Computed values

When Ba3ZnP2S (P4/mmm) is calculated with DFT (LDA), the cell volume V is 218.5 Å³, the number of formula units Z is 1 and the volume per atom is 31.21 Å³.

We ran DFT-PBE on CsIrSn (P4/nmm) and found that its cell volume V (6 atoms) is 249.7 Å³.

When Ni2BaSb4 (Fddd, No. 70) is calculated with DFT (r2SCAN), the cell volume V is 1537 Å³ and the number of formula units Z is 8.

When cadmium orthosilicate (Pbam, No. 55) is calculated with DFT-PBEsol, the cell volume V is 151.9 Å³, the number of formula units Z is 2 and the volume per atom is 10.85 Å³.

When calcium bromide (Pnma, No. 62) is calculated with r2SCAN+rVV10+SOC, the cell volume V (12 atoms) is 388.9 Å³.

We ran r2SCAN+rVV10 on ScO2H2Br (P4_22_12, No. 94) and found that its cell volume V is 310.1 Å³ and its number of formula units Z is 4.

We ran PBE+U on Fe2SO4 (P2_1/c, No. 14) and found that its cell volume V is 390.9 Å³ and its number of atoms in the cell is 28.

We ran HSE06+D3 on Ga3Se2S (C2/m, No. 12) and found that its cell volume V is 553.9 Å³, its number of formula units Z is 4 and its volume per atom is 23.08 Å³.

We ran DFT-PBEsol on ZnHg3SeS2Te (Cm, No. 8) and found that its cell volume V is 426.1 Å³ and its number of atoms in the cell is 16.

We ran DFT-PBEsol on CSiO4 (Cmmm, No. 65) and found that its cell volume V is 89.12 Å³ and its number of atoms in the cell is 12.

We ran DFT (LDA) on NbScC2 (R-3m, No. 166) and found that its cell volume V (hexagonal axes) is 135.6 Å³ and its number of formula units Z is 3.

We ran DFT (r2SCAN) on SnAuLi (P6_3/mmc, No. 194) and found that its cell volume V is 116.2 Å³ and its number of formula units Z is 2.

We ran DFT (r2SCAN) on zinc nitride fluoride (Pmc2_1, No. 26) and found that its cell volume V (8 atoms) is 109.0 Å³.

We ran hybrid DFT (HSE06) on Al3Rb2 (I4/mmm, No. 139) and found that its cell volume V (20 atoms) is 650.8 Å³.

When Y2O2BrCl (P4mm, No. 99) is calculated with DFT (r2SCAN), the cell volume V is 117.1 Å³ and the number of formula units Z is 1.

We ran DFT (r2SCAN) on ZnCuRu2Sc4 (R-3m, No. 166) and found that its cell volume V (hexagonal axes, Z = 3) is 404.6 Å³ and its volume per atom is 16.86 Å³.

When CaSr4O5 (I4/m, No. 87) is calculated with DFT (r2SCAN), the cell volume V (20 atoms) is 329.8 Å³.

We ran DFT-PBEsol on yttrium monocarbide (P6_3/mmc, No. 194) and found that its cell volume V (Z = 2) is 64.72 Å³.

We ran r2SCAN+U on PuCdRbBr6 (P-31c, No. 163) and found that its cell volume V is 704.5 Å³ and its number of atoms in the cell is 18.

When GaAg2AsSe4 (I-4, No. 82) is calculated with hybrid DFT (HSE06), the cell volume V is 426.1 Å³, the number of formula units Z is 2 and the volume per atom is 26.63 Å³.

We ran MACE-MPA-0 (machine-learned potential) on CoPtFe2 (Pmmm, No. 47) and found that its cell volume V (4 atoms) is 51.73 Å³ and its volume per atom is 12.93 Å³.

We ran r2SCAN+D4 on Ag2CS3 (P2_1/m, No. 11) and found that its cell volume V (Z = 2) is 242.1 Å³.

We ran DFT (LDA) on α-caesium lead iodide (Pm-3m, No. 221) and found that its cell volume V is 232.8 Å³ and its number of atoms in the cell is 5.

When InAlSb2 (P-4m2) is calculated with r2SCAN+rVV10, the cell volume V is 127.0 Å³, the number of formula units Z is 1 and the volume per atom is 31.75 Å³.